DFT results

compound  symmetry  functional  R(450 nm) [%]  R(550 nm) [%]  R(633 nm) [%]  R(650 nm) [%]
tetragonal Zr4Pt  I4/mmm  r2SCAN  56  57  61  62
CaScMg2Pd4  R-3m  r2SCAN  46  52  58  60
rhombohedral Y3MgIr8  R3m  r2SCAN  69  69  70  69
cubic Ba3CaAu  Pm-3m  r2SCAN  49  66  72  70
cubic Cu3Co4O12  Im-3  r2SCAN+U  34  35  34  34
orthorhombic SrRhBi2  Cmcm  r2SCAN+rVV10  40  46  50  51
cubic Zr6Pd7Ga16  Fm-3m  r2SCAN  54  57  55  55
tetragonal Ca2YGaO  P4/mmm  r2SCAN  49  46  46  46
monoclinic Nb4Ru  C2/m  r2SCAN  59  64  66  67
tetragonal Pd4BiAs2  P4_2/mnm  r2SCAN  50  58  61  62
orthorhombic ScPtAl2  Cmcm  r2SCAN  48  53  56  57
hexagonal ScNi3Zn2  P6/mmm  r2SCAN  51  55  67  69
monoclinic MgAuZn11  C2/m  r2SCAN  79  78  78  77
orthorhombic Sc5NiPd2  Pbam  r2SCAN  42  46  52  52
hexagonal SrCuAg  P-6m2  r2SCAN  52  62  57  57
Nb8Zn  I4/mmm  r2SCAN  54  63  66  66